Within PET-OMAD-S+D3(BJ) (machine-learned potential), CsYCdBr6 in P312 (remark: doubtful: it relaxed to a cell whose proportions differ from the given one's by over 8%) is found to have a volume of the conventional unit cell (Z = 1) of 322.3 Å³.
Co2AgCu in I4/mmm was studied in PBEsol, where its volume of the conventional unit cell equals 98.43 Å³, its number of formula units Z equals 2 and its volume per atom equals 12.30 Å³.
Within r²SCAN, BiAu5S4 in P-1 is found to have a volume of the conventional unit cell of 235.8 Å³ and a number of atoms in the cell of 10.
BaMgO2 in P3121 was studied in r2SCAN+rVV10, where its volume of the conventional unit cell equals 201.5 Å³ and its number of formula units Z equals 3.
NaPdPt in Imma was studied in r²SCAN, where its volume of the conventional unit cell equals 211.6 Å³ and its number of formula units Z equals 4.
HfAlC2 in P4/mmm was studied in MS0, where its volume of the conventional unit cell (Z = 1) equals 45.29 Å³.
Within HSE06, Nb3Ru6AlNi2 in Immm is found to have a volume of the conventional unit cell (24 atoms) of 335.4 Å³.
KMo2(P2O7)2 in P-1 was studied in r2SCAN+U, where its volume of the conventional unit cell (Z = 1) equals 283.5 Å³ and its volume per atom equals 13.50 Å³.